Within r2SCAN+rVV10 shifted to the HSE06 gap, NpOF4 (space group I4/m, tetragonal) is found to have an onset of direct absorption at 1 per μm of 4.91 eV, a calculated onset above band gap of 1.00 eV, an onset of direct absorption at 10 per μm of 4.97 eV, a direct absorption at 589 nm of 0.00 per μm and an efficiency of an ideal solar cell 0.5 μm thick by direct absorption of 0.0 %.
C4H20Cl4CoN2O4 (space group P-1, triclinic) was studied in r2SCAN+U+rVV10 shifted to the HSE06 gap, where its onset of direct absorption at 1 per μm equals 5.67 eV, its calculated onset above band gap equals 0.82 eV, its onset of direct absorption at 10 per μm equals 7.30 eV, its direct absorption at 589 nm equals 0.00 per μm and its efficiency of an ideal solar cell 0.5 μm thick by direct absorption equals 0.0 %.
Within r2SCAN shifted to the HSE06 gap, Rb2KNpO5 (space group Immm, orthorhombic) is found to have an onset of direct absorption at 1 per μm of 4.17 eV, a calculated onset above band gap of 1.07 eV, an onset of direct absorption at 10 per μm of 4.21 eV, a direct absorption at 589 nm of 0.00 per μm and an efficiency of an ideal solar cell 0.5 μm thick by direct absorption of 0.4 %.
Fr3(HSeO4)(SeO4) (space group Cm) was studied in r2SCAN shifted to the HSE06 gap, where its onset of direct absorption at 1 per μm equals 6.32 eV, its calculated onset above band gap equals 0.86 eV, its onset of direct absorption at 10 per μm equals 7.09 eV, its direct absorption at 589 nm equals 0.00 per μm and its efficiency of an ideal solar cell 0.5 μm thick by direct absorption equals 0.0 %.
CsAgGa2Br8 (space group P-3, trigonal) was studied in r2SCAN+rVV10 shifted to the HSE06 gap, where its onset of direct absorption at 1 per μm equals 4.34 eV, its calculated onset above band gap equals 0.57 eV, its onset of direct absorption at 10 per μm equals 4.67 eV, its direct absorption at 589 nm equals 0.00 per μm and its efficiency of an ideal solar cell 0.5 μm thick by direct absorption equals 0.0 %.
Within r2SCAN+rVV10 shifted to the HSE06 gap, C9H7NO4 (space group P21, monoclinic) is found to have an onset of direct absorption at 1 per μm of 3.32 eV, a calculated onset above band gap of 0.01 eV, an onset of direct absorption at 10 per μm of 3.34 eV, a direct absorption at 589 nm of 0.00 per μm and an efficiency of an ideal solar cell 0.5 μm thick by direct absorption of 2.2 %.
NaCa2SbCl8 (space group P2/m, monoclinic) was studied in r2SCAN+rVV10 shifted to the HSE06 gap, where its onset of direct absorption at 1 per μm equals 3.86 eV, its calculated onset above band gap equals 0.00 eV, its onset of direct absorption at 10 per μm equals 4.07 eV, its direct absorption at 589 nm equals 0.00 per μm and its efficiency of an ideal solar cell 0.5 μm thick by direct absorption equals 0.1 %.
Within r2SCAN shifted to the HSE06 gap, K3ScGe2O7 (space group P63/mmc, hexagonal) is found to have an onset of direct absorption at 1 per μm of 5.52 eV, a calculated onset above band gap of 0.64 eV, an onset of direct absorption at 10 per μm of 6.44 eV, a direct absorption at 589 nm of 0.00 per μm and an efficiency of an ideal solar cell 0.5 μm thick by direct absorption of 0.0 %.
Within r2SCAN+rVV10 shifted to the HSE06 gap, C24H10N2Na2O18Zn4 (space group C2/m) is found to have an onset of direct absorption at 1 per μm of 4.44 eV, a calculated onset above band gap of 0.07 eV, an onset of direct absorption at 10 per μm of 4.76 eV, a direct absorption at 589 nm of 0.00 per μm and an efficiency of an ideal solar cell 0.5 μm thick by direct absorption of 0.0 %.
Gd2GeWO8 (space group I-4, tetragonal) was studied in r2SCAN shifted to the HSE06 gap, where its onset of direct absorption at 1 per μm equals 4.82 eV, its calculated onset above band gap equals 0.23 eV, its onset of direct absorption at 10 per μm equals 4.89 eV, its direct absorption at 589 nm equals 0.00 per μm and its efficiency of an ideal solar cell 0.5 μm thick by direct absorption equals 0.0 %.
C2H2Cu3I2N3 (space group P2/c) was studied in r2SCAN+rVV10 shifted to the HSE06 gap, where its onset of direct absorption at 1 per μm equals 3.69 eV, its calculated onset above band gap equals 0.06 eV, its onset of direct absorption at 10 per μm equals 4.43 eV, its direct absorption at 589 nm equals 0.00 per μm and its efficiency of an ideal solar cell 0.5 μm thick by direct absorption equals 0.6 %.
SrHPO3·H2O (space group P21/c) was studied in r2SCAN+rVV10 shifted to the HSE06 gap, where its onset of direct absorption at 1 per μm equals 8.00 eV, its calculated onset above band gap equals 0.35 eV, its onset of direct absorption at 10 per μm equals 8.46 eV, its direct absorption at 589 nm equals 0.00 per μm and its efficiency of an ideal solar cell 0.5 μm thick by direct absorption equals 0.0 %.
Within r2SCAN+rVV10 shifted to the HSE06 gap, C15H13ClN2S (space group P-1, triclinic) is found to have an onset of direct absorption at 1 per μm of 3.69 eV, a calculated onset above band gap of 0.06 eV, an onset of direct absorption at 10 per μm of 3.87 eV, a direct absorption at 589 nm of 0.00 per μm and an efficiency of an ideal solar cell 0.5 μm thick by direct absorption of 0.6 %.
CaPbMgCl6 (space group P-31c, trigonal) was studied in r2SCAN+rVV10 shifted to the HSE06 gap, where its onset of direct absorption at 1 per μm equals 5.29 eV, its calculated onset above band gap equals 0.07 eV, its onset of direct absorption at 10 per μm equals 5.52 eV, its direct absorption at 589 nm equals 0.00 per μm and its efficiency of an ideal solar cell 0.5 μm thick by direct absorption equals 0.0 %.
TlSrI3 (space group Cmcm) was studied in r2SCAN+rVV10 shifted to the HSE06 gap, where its onset of direct absorption at 1 per μm equals 4.35 eV, its calculated onset above band gap equals 0.21 eV, its onset of direct absorption at 10 per μm equals 4.77 eV, its direct absorption at 589 nm equals 0.00 per μm and its efficiency of an ideal solar cell 0.5 μm thick by direct absorption equals 0.0 %.
C10H17Cl3CuN4O (space group P-1, triclinic) was studied in r2SCAN+rVV10 shifted to the HSE06 gap, where its onset of direct absorption at 1 per μm equals 3.21 eV, its calculated onset above band gap equals 0.03 eV, its onset of direct absorption at 10 per μm equals 3.21 eV, its direct absorption at 589 nm equals 0.00 per μm and its efficiency of an ideal solar cell 0.5 μm thick by direct absorption equals 1.4 %.
Li2PmYS4 (space group P2/m, monoclinic) was studied in r2SCAN shifted to the HSE06 gap (remark: 4f levels left out), where its onset of direct absorption at 1 per μm equals 3.64 eV, its calculated onset above band gap equals 0.90 eV, its onset of direct absorption at 10 per μm equals 3.73 eV, its direct absorption at 589 nm equals 0.00 per μm and its efficiency of an ideal solar cell 0.5 μm thick by direct absorption equals 1.2 %.
Rb3NdTm2Se6 (space group C2/m, monoclinic) was studied in r2SCAN+rVV10 shifted to the HSE06 gap (remark: 4f levels left out), where its onset of direct absorption at 1 per μm equals 3.44 eV, its calculated onset above band gap equals 0.74 eV, its onset of direct absorption at 10 per μm equals 3.56 eV, its direct absorption at 589 nm equals 0.00 per μm and its efficiency of an ideal solar cell 0.5 μm thick by direct absorption equals 1.3 %.
Within r2SCAN+rVV10 shifted to the HSE06 gap, ordered CsMg0.5Cd0.5Br3 (space group R-3m, rhombohedral) is found to have an onset of direct absorption at 1 per μm of 3.99 eV, a calculated onset above band gap of 0.33 eV, an onset of direct absorption at 10 per μm of 5.26 eV, a direct absorption at 589 nm of 0.00 per μm and an efficiency of an ideal solar cell 0.5 μm thick by direct absorption of 0.0 %.
Within r2SCAN+U shifted to the HSE06 gap, CeY3(BO3)4 (space group R32, rhombohedral) is found to have an onset of direct absorption at 1 per μm of 6.61 eV, a calculated onset above band gap of 1.84 eV, an onset of direct absorption at 10 per μm of 8.74 eV, a direct absorption at 589 nm of 0.00 per μm and an efficiency of an ideal solar cell 0.5 μm thick by direct absorption of 0.0 %.
shimazakiite-4O (Ca2B2O5) was studied in r2SCAN shifted to the HSE06 gap, where its onset of direct absorption at 1 per μm equals 7.23 eV, its calculated onset above band gap equals 0.68 eV, its onset of direct absorption at 10 per μm equals 7.99 eV, its direct absorption at 589 nm equals 0.00 per μm and its efficiency of an ideal solar cell 0.5 μm thick by direct absorption equals 0.0 %.
C26H48N2O4 (space group P-1) was studied in r2SCAN+rVV10 shifted to the HSE06 gap, where its onset of direct absorption at 1 per μm equals 4.79 eV, its calculated onset above band gap equals 0.02 eV, its onset of direct absorption at 10 per μm equals 5.60 eV, its direct absorption at 589 nm equals 0.00 per μm and its efficiency of an ideal solar cell 0.5 μm thick by direct absorption equals 0.0 %.
CsGdHgS3 (space group Cmcm, orthorhombic) was studied in r2SCAN+rVV10 shifted to the HSE06 gap, where its onset of direct absorption at 1 per μm equals 3.09 eV, its calculated onset above band gap equals 0.06 eV, its onset of direct absorption at 10 per μm equals 3.75 eV, its direct absorption at 589 nm equals 0.00 per μm and its efficiency of an ideal solar cell 0.5 μm thick by direct absorption equals 3.6 %.
Within r2SCAN+rVV10 shifted to the HSE06 gap, Rb6AtCl5 (space group C2/m) is found to have an onset of direct absorption at 1 per μm of 5.06 eV, a calculated onset above band gap of 0.08 eV, an onset of direct absorption at 10 per μm of 6.21 eV, a direct absorption at 589 nm of 0.00 per μm and an efficiency of an ideal solar cell 0.5 μm thick by direct absorption of 0.0 %.